Calculated properties

## LiAlF4 (F-43m, cubic)
r2SCAN results
remark: without LO-TO splitting
highest-frequency Γ mode without LO–TO splitting: 792 cm⁻¹

## RhAl2 (Fm-3m, cubic)
PBEsol results
min. optical phonon freq. at Γ (imag. as negative): 254.9 cm⁻¹

## Hf3WO8 (P1, triclinic)
AM05 results
computed VBM–CBM gap: 0.00 eV

## PbCdCl6 (P312, trigonal)
r2SCAN+rVV10 results
interlayer slip barrier per unit area: 1.06 meV Å⁻²
sliding energy barrier (higher value if there are two interlayer gaps): 1.06 meV Å⁻²

## zinc-blende Si0.5Ge0.5 (F-43m, cubic), -0.8% biaxial strain in the (001) plane
PBE results
energy difference ΔE with respect to the unstrained lattice: 1.300 meV per atom
average of the two in-plane principal stresses (tension taken as positive): -1.180 GPa

## Rb4MoO4(O2) (C2, monoclinic)
r2SCAN results
computed VBM–CBM gap: 1.76 eV

## La2VReO6 (P2_1/c, monoclinic)
r2SCAN results
largest local moment: 1.88 μ_B
magnetization: 0.00 T
energy of the lowest non-ferromagnetic order relative to the ferromagnetic state: -260.2 meV per magnetic atom

## HF·H2O (P3, trigonal)
r2SCAN+rVV10, at 0 K, by one route results
spontaneous polarization Ps: 37.7 μC cm⁻²

## NaZnBeF5 (C2/c, monoclinic)
r2SCAN results
formation enthalpy: -3.06 eV atom⁻¹

## Sc2Fe3Co (R-3m, rhombohedral)
PBE results
formation enthalpy: -0.31 eV atom⁻¹

## spinel ZnSc2S4
r2SCAN results
magnetic moment: 0.00 μ_B/atom

## LiAcSiS4 (Ama2, orthorhombic)
HSEsol results
computed Eg (direct): 3.74 eV
ρ: 4.11 g/cm3
E_hull (compound itself excluded from the hull): -35 meV per atom